Computed values

According to rev-vdW-DF2, Hf1 In1 Zr1 (space group P4/nmm, No. 129) has a volume of the conventional unit cell (6 atoms) of 138.8 Å³.
At the DFT (PBEsol) level, W2Mo (space group P-3m1) shows a volume of the conventional unit cell (3 atoms) of 46.73 Å³ and a volume per atom of 15.58 Å³.
According to r2SCAN meta-GGA, Cu1 K1 Pd1 Se5 (space group P21/m, No. 11) has a volume of the conventional unit cell of 398.9 Å³ and a number of atoms in the cell of 16.
At the r2SCAN meta-GGA level, Mo1 Sb1 Ta1 (space group P4/nmm, No. 129) shows a volume of the conventional unit cell of 123.7 Å³ and a number of atoms in the cell of 6.
According to MACE-MPA-0 (machine-learned potential), Mo3 V2 (space group Fmmm, No. 69) has a volume of the conventional unit cell (Z = 4) of 296.5 Å³ and a volume per atom of 14.83 Å³.
At the rVV10 level, S3 Se3 Ti2 V1 (space group P3m1, No. 156) shows a volume of the conventional unit cell of 184.1 Å³ and a number of formula units Z of 1.
At the DFT (PBE) level, NbN (space group Fm-3m) shows a volume of the conventional unit cell of 85.73 Å³ and a number of formula units Z of 4.
At the optB88-vdW level, Ag1 Pt1 Ti6 (space group Pm-3, No. 200) shows a volume of the conventional unit cell of 130.2 Å³ and a number of atoms in the cell of 8.
At the r2SCAN meta-GGA level, C1 Mo1 Nb1 Ru1 (space group P-6m2, No. 187) shows a volume of the conventional unit cell of 106.5 Å³ and a number of atoms in the cell of 8.
According to HSEsol, Ge1 W1 (space group P213, No. 198) has a volume of the conventional unit cell of 119.7 Å³ and a number of formula units Z of 4.
According to DFT-LDA, ordered Cs0.5Rb0.5BrF (space group I4mm, No. 107) has a volume of the conventional unit cell of 318.1 Å³, a number of atoms in the cell of 12 and a volume per atom of 26.51 Å³.
According to r2SCAN meta-GGA, Cl6 Cu1 Th1 (space group C2, No. 5) has a volume of the conventional unit cell of 483.8 Å³ and a number of formula units Z of 2.
At the SOGGA level, yuanjiangite (AuSn) shows a volume of the conventional unit cell of 88.72 Å³, a number of atoms in the cell of 4 and a volume per atom of 22.18 Å³.
At the SCAN level, C2 Ca1 O6 Sn1 (space group R-3, No. 148) shows a volume of the conventional unit cell (hexagonal axes) of 393.6 Å³ and a number of atoms in the cell of 30.
According to DFT (PBE), As4 Ba3 Cd2 (space group C2/m, No. 12) has a volume of the conventional unit cell of 553.0 Å³ and a number of atoms in the cell of 18.
According to DFT-LDA, YIrFeB2 (space group I-4m2) has a volume of the conventional unit cell of 125.8 Å³ and a number of formula units Z of 2.
At the MACE-MPA-0+D3(BJ) (machine-learned potential) level, ordered Mg0.5Zn0.5S (space group P3m1, No. 156) shows a volume of the conventional unit cell (4 atoms) of 83.71 Å³.
At the rev-vdW-DF2 level, Bi2 In3 (space group P-3m1, No. 164) shows a volume of the conventional unit cell of 163.8 Å³ and a number of atoms in the cell of 5.
According to r2SCAN meta-GGA, Ca2 Nb1 O6 Y1 (space group P21/c, No. 14) has a volume of the conventional unit cell of 261.4 Å³ and a number of atoms in the cell of 20.
According to HSE06 hybrid DFT, Fr1 H1 O1 (space group Cmc21, No. 36) has a volume of the conventional unit cell (12 atoms) of 251.6 Å³.
At the PET-OMat-S (machine-learned potential) level, Al4 Cu1 Pt1 (space group I422, No. 97) shows a volume of the conventional unit cell of 189.0 Å³ and a number of formula units Z of 2.
At the r2SCAN meta-GGA level, LuHf2IrGeAs (space group Pmmn) shows a volume of the conventional unit cell (12 atoms) of 237.7 Å³ and a volume per atom of 19.81 Å³.
According to r2SCAN meta-GGA, As1 Cu3 Te4 (space group Fmm2, No. 42) has a volume of the conventional unit cell (Z = 4) of 847.6 Å³ and a volume per atom of 26.49 Å³.
At the DFT (PBE) level, wurtzite beryllium oxide (space group P63mc, No. 186) shows a volume of the conventional unit cell of 28.08 Å³ and a number of formula units Z of 2.